## monoclinic Ta3SBr7 (Cm), substitutional Se impurity at the Br site, Wyck. 4b, frac. coords. 0.18 0.25 0.27
r2SCAN+rVV10 with HSE06 band edges results
(0/1+) level relative to the valence band maximum: 0.03 eV
(0/1+) level's depth below the conduction band minimum: 1.55 eV
(1-/0) level relative to the valence band maximum: 0.93 eV
(1-/0) level's depth below the conduction band minimum: 0.66 eV

## orthorhombic BaZn2O3 (Immm), interstitial O
r2SCAN with HSE06 band edges results
(2-/0) level relative to the valence band maximum: 1.79 eV
(2-/0) level's depth below the conduction band minimum: 1.36 eV

## tetragonal CaCuSF (P4/nmm), S vacancy
DD-RSH-CAM results
(2-/1-) level relative to the valence band maximum: 3.58 eV
(2-/1-) level's depth below the conduction band minimum: 0.24 eV

## triclinic K4SnO4 (P-1), substitutional Al impurity at the Sn site
HSE06 results
(1-/0) level relative to the valence band maximum: 2.02 eV
(1-/0) level's depth below the conduction band minimum: 1.99 eV

## orthorhombic ordered Cd0.5Zn0.5S (Pna2_1), S antisite on the Zn site
r2SCAN with HSE06 band edges results
(1+/2+) level relative to the valence band maximum: 0.34 eV
(1+/2+) level's depth below the conduction band minimum: 2.34 eV
(0/1+) level relative to the valence band maximum: 0.76 eV
(0/1+) level's depth below the conduction band minimum: 1.92 eV
(1-/0) level relative to the valence band maximum: 1.91 eV
(1-/0) level's depth below the conduction band minimum: 0.78 eV

## hexagonal La3CoWO6S3 (P6_3/m), S vacancy
r2SCAN with HSE06 band edges results
remark: further charges may be stable
(1+/2+) level relative to the valence band maximum: 0.34 eV
(1+/2+) level's depth below the conduction band minimum: 1.64 eV
(0/1+) level relative to the valence band maximum: 1.08 eV
(0/1+) level's depth below the conduction band minimum: 0.90 eV

## triclinic InSe3 (P1), interstitial H
r2SCAN+rVV10 with HSE06 band edges results
remark: further charges may be stable
(1-/1+) level relative to the valence band maximum: 1.09 eV
(1-/1+) level's depth below the conduction band minimum: 0.31 eV

## orthorhombic As2O5, substitutional C impurity at the O site, Wyck. 4a, frac. coords. 0.21 0.22 0.25
HSE06 results
remark: further charges may be stable
(2-/0) level relative to the valence band maximum: 3.15 eV
(2-/0) level's depth below the conduction band minimum: 0.62 eV

## monoclinic Zn3O(SO4)2 (P2_1/m), interstitial Cu
HSE06 results
(1+/2+) level relative to the valence band maximum: 1.98 eV
(1+/2+) level's depth below the conduction band minimum: 3.64 eV
(1-/1+) level relative to the valence band maximum: 4.45 eV
(1-/1+) level's depth below the conduction band minimum: 1.17 eV

## Al2HfO5 glass, substitutional Cr impurity at the Al site, mean of the individual site values
HSE06 results
remark: this method failed its lab check; a learned potential made the glass
(1+/2+) level relative to the valence band maximum: 0.93 eV
(1+/2+) level's depth below the conduction band minimum: 4.80 eV
(0/1+) level relative to the valence band maximum: 2.06 eV
(0/1+) level's depth below the conduction band minimum: 3.67 eV

## rhombohedral Li4SrP2 (R-3m), substitutional C impurity at the P site
r2SCAN with HSE06 band edges results
(0/1+) level relative to the valence band maximum: 0.34 eV
(0/1+) level's depth below the conduction band minimum: 1.31 eV
(1-/0) level relative to the valence band maximum: 0.97 eV
(1-/0) level's depth below the conduction band minimum: 0.68 eV

## orthorhombic Bi2O2(SeO4) (Ccce), O vacancy, on the 16i (0.16, 0.18, 0.41) site
HSE06 results
remark: further charges may be stable
(0/2+) level relative to the valence band maximum: 1.22 eV
(0/2+) level's depth below the conduction band minimum: 2.31 eV

## rhombohedral CdGa4As4Se (R3m), substitutional Mg impurity at the Ga site, Wyck. 3a, frac. coords. 0 0 0.2
HSE06 results
(1-/0) level relative to the valence band maximum: 0.04 eV
(1-/0) level's depth below the conduction band minimum: 1.07 eV

## tetragonal ordered Mg0.5Cd0.5Te (P-4m2), interstitial Te
r2SCAN+rVV10 with HSE06 band edges results
(1+/2+) level relative to the valence band maximum: 0.13 eV
(1+/2+) level's depth below the conduction band minimum: 2.24 eV
(0/1+) level relative to the valence band maximum: 0.36 eV
(0/1+) level's depth below the conduction band minimum: 2.01 eV

## corundum (Al2O3), complex formed by a substitutional F impurity at the O site and a substitutional Ge impurity at the Al site
PBE0 results
remark: some electrons of F_O–Ge_Al(-3) may be the host's own
(3-/0) level relative to the valence band maximum: 7.74 eV

## diamond cubic Si, complex formed by Al at a substitutional site and Se at a substitutional site
HSE06 results
remark: at or just beyond a band edge in HSE06
(1-/0) level relative to the valence band maximum: 1.22 eV
(1-/0) level's depth below the conduction band minimum: -0.08 eV